First-principles data

DFT-r2SCAN predicts that VFe₆Sn [P4/mmm, No. 123] has an Im ε_inter at ħω = 0.5 eV of 54, an Im ε_inter at ħω = 0.75 eV of 50, an Im ε_inter at ħω = 1 eV of 45, an Im ε_inter at ħω = 1.25 eV of 31, an Im ε_inter at ħω = 1.5 eV of 27 and an Im ε_inter at ħω = 2 eV of 22.

DFT-r2SCAN gives Ti₂Cu₂GeSiAs₂ [P4̄m2, No. 115] an Im ε_inter at ħω = 0.5 eV of 39, an Im ε_inter at ħω = 0.75 eV of 32, an Im ε_inter at ħω = 1 eV of 28, an Im ε_inter at ħω = 1.25 eV of 29, an Im ε_inter at ħω = 1.5 eV of 28 and an Im ε_inter at ħω = 2 eV of 19.

DFT-r2SCAN gives La₃Sc₂Ga₄ [C2/m, No. 12] an Im ε_inter at ħω = 3 eV of 10 and an Im ε_inter at ħω = 5 eV of 7.6.

DFT-r2SCAN predicts that Sc2Pt5Zn [Pbam] has an Im ε_inter at ħω = 0.5 eV of 15, an Im ε_inter at ħω = 0.75 eV of 13, an Im ε_inter at ħω = 1 eV of 21, an Im ε_inter at ħω = 1.25 eV of 29, an Im ε_inter at ħω = 1.5 eV of 33 and an Im ε_inter at ħω = 2 eV of 43.

DFT-r2SCAN gives Ir4PdGa5 [P4/mmm] an Im ε_inter at ħω = 3 eV of 11 and an Im ε_inter at ħω = 5 eV of 7.9.

DFT-r2SCAN predicts that HfPd [Cmcm, No. 63] has an Im ε_inter at ħω = 0.5 eV of 53, an Im ε_inter at ħω = 0.75 eV of 55, an Im ε_inter at ħω = 1 eV of 45, an Im ε_inter at ħω = 1.25 eV of 34, an Im ε_inter at ħω = 1.5 eV of 29 and an Im ε_inter at ħω = 2 eV of 17.

DFT-r2SCAN gives TaMn₂Ni₉ [P4/mmm, No. 123] an Im ε_inter at ħω = 0.5 eV of 53, an Im ε_inter at ħω = 0.75 eV of 59, an Im ε_inter at ħω = 1 eV of 55, an Im ε_inter at ħω = 1.25 eV of 40, an Im ε_inter at ħω = 1.5 eV of 31 and an Im ε_inter at ħω = 2 eV of 32.

DFT-r2SCAN predicts that Ru₂Rh [C2/m, No. 12] has an Im ε_inter at ħω = 0.5 eV of 122, an Im ε_inter at ħω = 0.75 eV of 91, an Im ε_inter at ħω = 1 eV of 67, an Im ε_inter at ħω = 1.25 eV of 55, an Im ε_inter at ħω = 1.5 eV of 53 and an Im ε_inter at ħω = 2 eV of 52.

DFT-r2SCAN gives Nb₂Co₂Ga [Immm, No. 71] an Im ε_inter at ħω = 3 eV of 20 and an Im ε_inter at ħω = 5 eV of 12.

DFT-r2SCAN gives ScZr₂AuN [P4/mmm, No. 123] an Im ε_inter at ħω = 3 eV of 9.4 and an Im ε_inter at ħω = 5 eV of 7.9.

DFT-r2SCAN gives La₂Zn₄Ge₃Si [P4̄m2, No. 115] an Im ε_inter at ħω = 3 eV of 19 and an Im ε_inter at ħω = 5 eV of 6.9.

DFT-r2SCAN predicts that Ru₅CuSi₄ [P4/mmm, No. 123] has an Im ε_inter at ħω = 3 eV of 14 and an Im ε_inter at ħω = 5 eV of 8.5.

DFT-r2SCAN predicts that W₂C [Pnnm, No. 58] has an Im ε_inter at ħω = 0.5 eV of 60, an Im ε_inter at ħω = 0.75 eV of 50, an Im ε_inter at ħω = 1 eV of 38, an Im ε_inter at ħω = 1.25 eV of 36, an Im ε_inter at ħω = 1.5 eV of 30 and an Im ε_inter at ħω = 2 eV of 20.

DFT-r2SCAN gives ScNi5Si2 [Immm] an Im ε_inter at ħω = 0.5 eV of 66, an Im ε_inter at ħω = 0.75 eV of 61, an Im ε_inter at ħω = 1 eV of 43, an Im ε_inter at ħω = 1.25 eV of 41, an Im ε_inter at ħω = 1.5 eV of 30 and an Im ε_inter at ħω = 2 eV of 19.

DFT-r2SCAN predicts that WMoNi₂P₄ [P6̄m2, No. 187] has an Im ε_inter at ħω = 3 eV of 17 and an Im ε_inter at ħω = 5 eV of 12.

DFT-r2SCAN predicts that Pd₆Pt₂Sn [C2/m, No. 12] has an Im ε_inter at ħω = 0.5 eV of 109, an Im ε_inter at ħω = 0.75 eV of 64, an Im ε_inter at ħω = 1 eV of 43, an Im ε_inter at ħω = 1.25 eV of 35, an Im ε_inter at ħω = 1.5 eV of 29 and an Im ε_inter at ħω = 2 eV of 19.

DFT-r2SCAN predicts that CrRh₅Zn₂ [I4/mmm, No. 139] has an Im ε_inter at ħω = 0.5 eV of 98, an Im ε_inter at ħω = 0.75 eV of 81, an Im ε_inter at ħω = 1 eV of 65, an Im ε_inter at ħω = 1.25 eV of 59, an Im ε_inter at ħω = 1.5 eV of 47 and an Im ε_inter at ħω = 2 eV of 36.

r2SCAN+rVV10 gives La2N [P-3m1] an Im ε_inter at ħω = 0.5 eV of 56, an Im ε_inter at ħω = 0.75 eV of 39, an Im ε_inter at ħω = 1 eV of 29, an Im ε_inter at ħω = 1.25 eV of 20, an Im ε_inter at ħω = 1.5 eV of 15 and an Im ε_inter at ħω = 2 eV of 8.4.

DFT-r2SCAN gives BaLaAg2 [P4/mmm] an Im ε_inter at ħω = 0.5 eV of 46, an Im ε_inter at ħω = 0.75 eV of 32, an Im ε_inter at ħω = 1 eV of 15, an Im ε_inter at ħω = 1.25 eV of 9.4, an Im ε_inter at ħω = 1.5 eV of 8.6 and an Im ε_inter at ħω = 2 eV of 11.

DFT-r2SCAN gives Ca₄Cu₄Si₃ [Cmcm, No. 63] an Im ε_inter at ħω = 0.5 eV of 47, an Im ε_inter at ħω = 0.75 eV of 23, an Im ε_inter at ħω = 1 eV of 22, an Im ε_inter at ħω = 1.25 eV of 25, an Im ε_inter at ħω = 1.5 eV of 20 and an Im ε_inter at ħω = 2 eV of 18.

DFT-r2SCAN predicts that BaIr2B2 [I4/mmm] has an Im ε_inter at ħω = 0.5 eV of 19, an Im ε_inter at ħω = 0.75 eV of 12, an Im ε_inter at ħω = 1 eV of 8.9, an Im ε_inter at ħω = 1.25 eV of 7.6, an Im ε_inter at ħω = 1.5 eV of 10 and an Im ε_inter at ħω = 2 eV of 8.8.

r2SCAN+rVV10 gives La₆Ir₂AsSe₃ [C2/m, No. 12] an Im ε_inter at ħω = 3 eV of 12 and an Im ε_inter at ħω = 5 eV of 8.9.

r2SCAN+rVV10 gives Y₈SbP₃Te₄ [R3̄m, No. 166] an Im ε_inter at ħω = 0.5 eV of 21, an Im ε_inter at ħω = 0.75 eV of 4.7, an Im ε_inter at ħω = 1 eV of 3.5, an Im ε_inter at ħω = 1.25 eV of 4.4, an Im ε_inter at ħω = 1.5 eV of 5.5 and an Im ε_inter at ħω = 2 eV of 5.4.

DFT-r2SCAN predicts that Pt₂AlSn [P2₁/m, No. 11] has an Im ε_inter at ħω = 3 eV of 11 and an Im ε_inter at ħω = 5 eV of 8.8.